Formula & Space group & Theory & Result \\
\hline
Sc3N2 & C2/m, no. 12 & PET-OMat-S (machine-learned potential) & volume of the conventional unit cell 142.7 Å³; number of atoms in the cell 10; volume per atom 14.27 Å³ \\
TiNbV4 & F-43m & DFT-PBEsol & unit cell volume 348.1 Å³; number of formula units Z 4; volume per atom 14.50 Å³ \\
cubic europium(II) fluoride & - & revPBE & cell volume (Z = 4) 212.4 Å³ \\
Ni2Cr2Ge2O9 & P-3c1 & r2SCAN+U & volume of the unit cell (30 atoms) 288.0 Å³; volume per atom 9.600 Å³ \\
SiGe & Imm2 & DFT (r2SCAN) & unit-cell volume 180.2 Å³; number of atoms in the cell 8; volume per atom 22.52 Å³ \\
SnGe & Pmna, no. 53 & GFN1-xTB (tight binding) & unit cell volume 226.2 Å³; number of formula units Z 4; volume per atom 28.28 Å³ \\
ZrSi2-type hafnium disilicide & - & DFT-PBEsol & volume of the unit cell 191.8 Å³; number of formula units Z 4; volume per atom 15.99 Å³ \\
Co2InAg3Cu4 & Amm2 & DFT-PBEsol & cell volume V 273.6 Å³; number of formula units Z 2; volume per atom 13.68 Å³ \\
Sc2NCl2 & R-3m, no. 166 & rev-vdW-DF2 & unit cell volume (hexagonal axes, Z = 3) 255.2 Å³ \\
LiRe2O6 & P42/mnm, no. 136 & DFT (r2SCAN) & unit cell volume (18 atoms) 181.8 Å³; volume per atom 10.10 Å³ \\
rutile germanium dioxide & - & DFT (r2SCAN) & unit cell volume 56.47 Å³; number of formula units Z 2 \\
GaBO2S & Ima2, no. 46 & DFT-PBEsol & unit cell volume 266.8 Å³; number of formula units Z 4 \\